First-principles data

Compound, Symmetry, Functional, Remark, Result
Ac4Al3CrO12, P4/mmm, r2SCAN meta-GGA, -, magnetic moment per formula unit 0.00 μB
Nd2Tb4O8(O2), C2/c, r2SCAN meta-GGA, 4f moments left out, magnetic moment per formula unit 0.00 μB
Ti6CN, P-31c, r2SCAN meta-GGA, -, magnetic moment 0.00 μB per formula unit
Sr3H3I2Br, P4/nmm, r2SCAN+rVV10, -, total spin moment 0.00 μB per formula unit
SbAs3O6, P212121, DFT (PBEsol), -, total spin moment 0.00 μB/formula unit
HfMo3Re3, P-6m2, r2SCAN+rVV10, -, total moment μ_tot 0.00 μB per formula unit
titanium oxybromide (TiOBr), Pmmn, DFT (PBE), -, total spin moment per formula unit 0.00 μB
AuAlMn3O8, Cm, DFT (PBEsol), another spin order may be lower, total spin moment per formula unit 8.88 μB